TiSnO4 (space group Cmmm, no. 65) was studied in DFT-HSE06, where its total spin moment per formula unit equals 0.00 μB.
SnSi (space group F-43m, no. 216) was studied in r²SCAN+rVV10, where its net moment equals 0.00 μB/formula unit.